At the r2SCAN level, hexagonal CoKH3 (P63/mmc) shows a convex hull distance ΔE_hull of 0.0 meV atom⁻¹, a cohesion energy of 2.75 eV/atom, a density of states at the Fermi level of 0.06 per eV per atom, a bare Sommerfeld coefficient of 0.70 mJ/(mol K²) and a ρ of 2.72 g/cc.
At the r2SCAN level, tetragonal TiNi4S4 (I-42m) shows a convex hull distance ΔE_hull of 131 meV atom⁻¹, a cohesion energy of 4.54 eV/atom, a density of states at the Fermi level of 0.69 per eV per atom, a bare Sommerfeld coefficient of 14.67 mJ/(mol K²) and a ρ of 4.89 g/cc.
At the r2SCAN level, V11Pt (Immm) shows a convex hull distance ΔE_hull of 0.0 meV atom⁻¹, a cohesion energy of 4.95 eV/atom, a density of states at the Fermi level of 1.02 per eV per atom, a bare Sommerfeld coefficient of 28.8 mJ/(mol K²), a ρ of 7.86 g/cc and a formation energy with SOC of -0.198 eV/atom.
According to r2SCAN, tetragonal FeCrV (P4/nmm) has a convex hull distance ΔE_hull of 0.0 meV atom⁻¹, a cohesion energy of 4.35 eV/atom, a density of states at the Fermi level of 0.42 per eV per atom, a bare Sommerfeld coefficient of 3.00 mJ/(mol K²) and a ρ of 6.97 g/cc.